Calculated properties

formula, symmetry, theory, total spin moment [μB per formula unit]
cubic Sr2MnCoO6, Fm-3m, DFT-PBE, 5.77